First-principles data

1. HfK$_{2}$O$_{4}$Zn (I-4, No. 82): r²SCAN calculated least direct gap with spin-orbit coupling 4.13 eV
2. Sc6UO12 (R-3): r²SCAN calculated least direct gap with spin-orbit coupling 2.06 eV
3. LuCuW2O8 (P2/c): r²SCAN calculated least direct gap with spin-orbit coupling 1.20 eV
4. AuCd$_{2}$Li$_{3}$O$_{6}$ (C2/m, No. 12): r²SCAN calculated least direct gap with spin-orbit coupling 2.22 eV
5. Cs3Pb2PaSe6 (C2/m): r2SCAN+rVV10 calculated least direct gap with spin-orbit coupling 1.50 eV